First-principles data

Crystal	Space group	Method	Result
Au$_2$In$_2$SnSb	Pmm2, No. 25	DFT-r2SCAN	unit cell volume 297.8 Å³; number of formula units Z 2
UNpAlB$_6$	Pbam, No. 55	DFT-r2SCAN	unit cell volume (36 atoms) 387.0 Å³